DFT results

AlPtNiTi (F-43m, #216) by DFT (r2SCAN) → spectral reflectance R(λ) at 450 nm 48 %, spectral reflectance R(λ) at 550 nm 47 %, spectral reflectance R(λ) at 633 nm 42 %, spectral reflectance R(λ) at 650 nm 39 %